Ca2Mg in Cmcm | r2SCAN meta-GGA | reflectance (450 nm): 62 % | reflectance (550 nm): 65 % | reflectance (633 nm): 64 % | reflectance (650 nm): 64 %
BiTiNbO6 in P-31c | r2SCAN meta-GGA | energy above hull: 21 meV/atom | cohesive energy: 6.01 eV/atom | density: 6.36 g/cm³ | formation energy with spin-orbit coupling: -2.563 eV/atom
LaTaO4 in Cmc21 | HSE06 hybrid DFT | calculated band gap: 4.95 eV
cubic ScIrFeGa in F-43m | r2SCAN meta-GGA | volume: 14.9 Å³ per atom